When Br1 Cl2 Ir1 (C2/m, No. 12) is calculated with r2SCAN+rVV10, the unit-cell volume (16 atoms) is 374.9 Å³ and the volume per atom is 23.43 Å³.
We ran PET-MAD-S 1.6 (machine-learned potential) on C2 Ge2 Si3 Zr1 (P3m1, No. 156) and found that its unit-cell volume (Z = 1) is 119.5 Å³.
When Ga4Al2N3P3 (P3m1) is calculated with DFT (PBEsol), the unit-cell volume is 181.7 Å³ and the number of formula units Z is 1.
When SrPO3F (P21/c) is calculated with HSE06 hybrid DFT, the unit-cell volume (24 atoms) is 334.7 Å³ and the volume per atom is 13.94 Å³.
When Co6 Nb1 Ti1 (P4/mmm, No. 123) is calculated with PET-OMat-S (machine-learned potential), the unit-cell volume (8 atoms) is 94.07 Å³.
When Nb1 S4 V2 (P2_1/m, No. 11) is calculated with r2SCAN meta-GGA, the unit-cell volume is 263.6 Å³ and the number of atoms in the cell is 14.
We ran r2SCAN+D3 on haydeeite (Cu3Mg(OH)6Cl2) and found that its unit-cell volume (18 atoms) is 189.7 Å³.
We ran r2SCAN meta-GGA on Ba2 Co1 O4 (C2/m, No. 12) and found that its unit-cell volume is 478.2 Å³ and its number of formula units Z is 4.
When Li1 Lu1 S1 Te1 (P3m1, No. 156) is calculated with WC, the unit-cell volume (Z = 1) is 100.0 Å³ and the volume per atom is 25.01 Å³.
We ran HSE06 hybrid DFT on Cl5 Cs2 I1 Si1 (I4mm, No. 107) and found that its unit-cell volume (18 atoms) is 617.2 Å³.
When Sc7Ga2Te2 (C2/m) is calculated with r2SCAN+rVV10, the unit-cell volume (44 atoms) is 988.2 Å³.
When Au1 Cu3 Eu2 Ge4 (C222, No. 21) is calculated with SevenNet-l3i5 (machine-learned potential), the unit-cell volume (20 atoms) is 377.8 Å³ and the volume per atom is 18.89 Å³.
When Np1 Rb2 S6 Y2 (C2/m, No. 12) is calculated with r2SCAN+rVV10, the unit-cell volume (Z = 2) is 645.3 Å³.
We ran r2SCAN0 on marcasite-type osmium diphosphide and found that its unit-cell volume (Z = 2) is 86.76 Å³ and its volume per atom is 14.46 Å³.
When Al1 Ca2 Si3 Zn4 (C222, No. 21) is calculated with PET-OMat-S (machine-learned potential), the unit-cell volume is 370.7 Å³ and the number of formula units Z is 2.
We ran rVV10 on S1 Sn2 Te3 (Fmm2, No. 42) and found that its unit-cell volume is 1672 Å³ and its number of formula units Z is 8.